chalcopyrite AgGaTe<sub>2</sub> by WC => unit cell volume (Z = 4) 476.8 Å³
cubic Na<sub>8</sub>Se<sub>3</sub>O (space group #221) by PBEsol => unit cell volume (12 atoms) 273.2 Å³
tetragonal Ti<sub>5</sub>Al<sub>2</sub>Sn (space group #139) by r²SCAN => cell volume (16 atoms) 271.8 Å³
cubic Mg<sub>3</sub>Cu<sub>2</sub>Al (space group #227) by r²SCAN => unit cell volume (96 atoms) 1589 Å³, volume per atom 16.55 Å³
Bi16NiPtTi14O56 (space group C2) by r²SCAN => unit cell volume (176 atoms) 2274 Å³
orthorhombic Sr<sub>3</sub>Co<sub>8</sub>Tl<sub>2</sub>Sn (space group #58) by PBE => unit-cell volume (Z = 2) 557.5 Å³
tetragonal CS<sub>2</sub> (space group #136) by r2SCAN+D3(BJ) => volume of the conventional unit cell 161.6 Å³, number of atoms in the cell 6
monoclinic Ca<sub>3</sub>Zn<sub>2</sub>Ge<sub>4</sub> (space group #12) by PBEsol => volume of the unit cell (18 atoms) 371.2 Å³
tetragonal Zn<sub>5</sub>STe<sub>4</sub> (space group #82) by WC => cell volume 533.5 Å³, number of formula units Z 2, volume per atom 26.68 Å³
cubic CsPbBr<sub>3</sub> by PET-OMat-S (machine-learned potential) => volume of the unit cell (Z = 1) 216.7 Å³
orthorhombic Cs<sub>6</sub>Ag<sub>3</sub>Ta<sub>2</sub>SbTe<sub>8</sub>Se<sub>4</sub> (space group #70) by r2SCAN+rVV10 => conventional cell volume 7338 Å³, number of formula units Z 8
Y6Ga3O2 (space group I4/mmm) by r²SCAN => conventional cell volume 492.7 Å³, number of atoms in the cell 22, volume per atom 22.40 Å³
orthorhombic VPd<sub>2</sub> (space group #71) by r2SCAN+rVV10+SOC => unit cell volume (6 atoms) 83.75 Å³
triclinic Cu<sub>13</sub>Ge<sub>2</sub> (space group #2) by r²SCAN => unit cell volume 179.4 Å³, number of formula units Z 1, volume per atom 11.96 Å³
hexagonal PdB<sub>3</sub> (space group #187) by r²SCAN => volume of the conventional unit cell 34.69 Å³, number of formula units Z 1
tetragonal MnNi<sub>2</sub>Mg<sub>3</sub> (space group #123) by r²SCAN (remark: not the ground state) => volume of the unit cell (6 atoms) 91.91 Å³
Gd2V2O2Se3 (space group C2/m) by r²SCAN => unit cell volume 329.2 Å³, number of atoms in the cell 18
rhombohedral LiNbO<sub>3</sub> (space group #160) by SevenNet-l3i5 (machine-learned potential) => volume of the conventional unit cell (hexagonal axes) 194.7 Å³, number of atoms in the cell 15
Ba2HoNbO6 (space group Fm-3m) by r²SCAN => volume of the conventional unit cell (40 atoms) 601.6 Å³
chalcopyrite CuGaS<sub>2</sub> by MACE-MPA-0+D3(BJ) (machine-learned potential) => unit cell volume (Z = 4) 295.5 Å³
rhombohedral PdCo<sub>2</sub>Sn<sub>4</sub> (space group #166) by PBEsol => volume of the unit cell (hexagonal axes) 388.3 Å³, number of atoms in the cell 21
orthorhombic IrCo<sub>4</sub>Al<sub>7</sub> (space group #47) by PBE => unit cell volume (Z = 1) 179.2 Å³, volume per atom 14.94 Å³
monoclinic Tl<sub>2</sub>U<sub>2</sub>O<sub>7</sub> (space group #12) by r²SCAN => unit-cell volume 400.4 Å³, number of atoms in the cell 22
hexagonal YAl<sub>2</sub> (space group #191) by vdW-DF3-opt2 => cell volume V 62.19 Å³, number of formula units Z 1